formula & symmetry & theory & highest phonon frequency ω_max [cm-1] & highest long-wavelength LO phonon frequency ωLO [cm-1] & average phonon wavenumber [cm-1] & first-moment Debye temperature [K] & largest frequency gap in the phonon band structure [cm-1] & ZPVE [meV atom⁻¹] & expt. \\
\hline
rhombohedral MgS (magnesium sulfide) & R3m & r2SCAN & 435 & 435 & 248 & 477 & 15 & 46.2 & MgS (NaCl type, Fm-3m): zone-centre LO phonon 430 cm⁻¹ \\